Simulation summary

Compound, Space group, Case, Method, Volume [Å³ per atom]
TcCs2IBr5, I4mm, -, r2SCAN+rVV10, 35
KSb2O4H2Te2, R-3, -, r²SCAN, 19
Ni5Ge2, P63cm, -, r²SCAN, 11
CdZrO3, R-3, at 6 GPa, LDA, 12